Calculated properties

With PBE0, we obtain for Sn3PbSe2Te2 (space group No. 42) (remark: doubtful: it includes the strain energy of another functional's geometry) a mixing energy relative to Pb2SeTe and Sn2SeTe in the Pmm2 structure of -7.386 meV atom⁻¹.